V2RuC [P6_3/mmc] | isotropic Eliashberg theory in r2SCAN | T_c (iso. Eliashberg, r2SCAN) 5.4 K